Calculated properties

| compound | symmetry | case | functional | remark | maximum S²σ/τ at 300 K [×10¹⁰ W/(m K² s)] | maximum S²σ/τ at 600 K [×10¹⁰ W/(m K² s)] | maximum S²σ/τ at 900 K [×10¹⁰ W/(m K² s)] |
|---|---|---|---|---|---|---|---|
| monoclinic gallium sesquiselenide | - | n-type carriers | r2SCAN + spin-orbit coupling | - | 6.5 | 20 | 37 |
| orthorhombic Ca3SnH2 | Cmcm, orthorhombic | hole transport | HSE06 + spin-orbit coupling | - | 8.2 | 22 | 34 |
| triclinic Ru3Al2Si3 | P-1, triclinic | n-type carriers | HSE06 + spin-orbit coupling | - | 13 | 23 | 28 |
| tetragonal YScN2 | P4/mmm, tetragonal | hole transport | r2SCAN + spin-orbit coupling | The undoped crystal's own electrons and holes change the coefficient by 10 μV/K or more up to 10¹⁹ per cm³ at 600 K and up to 10¹⁹ at 900 K, and the second set's often at heavier doping and lower temperature too. Those values, of which some even have their sign reversed, hang on the gap, and on giving electrons and holes the same relaxation time. r2SCAN usually makes a gap too narrow. HSE06 gives these bands a gap of 0.97 eV | 10 | 36 | 79 |
| MgBe2As2 | P-3m1 | electrons | HSE06 + spin-orbit coupling | - | 4.7 | 13 | 29 |
| monoclinic BiGaCl4 | C2/c, monoclinic | n-type carriers | r2SCAN + spin-orbit coupling | - | 6.4 | 9.5 | 9.6 |
| monoclinic palladium diphosphide (PdP2) | C2/c, monoclinic | hole transport | r2SCAN + spin-orbit coupling | The undoped crystal's own electrons and holes change the coefficient by 10 μV/K or more up to 10¹⁸ per cm³ at 600 K and up to 10¹⁹ at 900 K, and the second set's often at heavier doping and lower temperature too. Those values, of which some even have their sign reversed, hang on the gap, and on giving electrons and holes the same relaxation time. r2SCAN usually makes a gap too narrow. HSE06 gives these bands a gap of 0.99 eV | 27 | 66 | 96 |
| claudetite II (As2O3) | P21/c | electrons | HSE06 + spin-orbit coupling | - | 10 | 27 | 39 |